formula & symmetry & theory & result \\
\hline
In$_{9}$GaPb$_{2}$ & P4/mmm & BEEF-vdW & unit cell volume 347.9 Å³; number of formula units Z 1 \\
LiTlCdSe$_{3}$ & Cm & r²SCAN+rVV10 & unit cell volume (Z = 2) 327.6 Å³ \\